PdYSrSe<sub>3</sub> (space group Cmcm)
functional: r²SCAN
main component V<sub>zz</sub> of the EFG tensor at Sr: -1.91 ×10²¹ V/m²
EFG asymmetry (Sr): 0.46
magnitude of the Sr quadrupole coupling constant: 14.1 MHz
highest zero-field quadrupole resonance frequency of the Sr nuclei: 2.31 MHz
main component V<sub>zz</sub> of the EFG tensor at Y: 1.28 ×10²¹ V/m²
EFG asymmetry (Y): 0.22

SnPb<sub>3</sub>Se<sub>3</sub>Te (space group R3m), ε<sub>biax</sub> = -2% in the (0001) plane
functional: PBEsol
remark: without LO-TO splitting
highest phonon wavenumber at q = 0 (without LO–TO splitting): 155 cm⁻¹

W<sub>3</sub>AlO<sub>8</sub> (space group P-1)
functional: r2SCAN+U
calculated E<sub>g</sub>: 1.2 eV

a-Zr<sub>79</sub>Nb<sub>21</sub>
functional: r²SCAN
remark: a learned potential made the glass; some cells are partly ordered
harmonic phonon specific heat at 100 K: 0.204 J/(g K)
harmonic phonon specific heat at 150 K: 0.238 J/(g K)
harmonic phonon specific heat at 200 K: 0.252 J/(g K)
harmonic phonon specific heat at 250 K: 0.259 J/(g K)
harmonic phonon specific heat at 300 K: 0.263 J/(g K)
harmonic phonon specific heat at 400 K: 0.267 J/(g K)